{"formula": "CuZn2InSe4", "sg": "I-42m", "xc": "HSE06 with spin-orbit coupling", "n-side electron DOS mass [m_0]": 0.16, "computed offset of the lowest direct gap above the band gap [eV]": 0.00}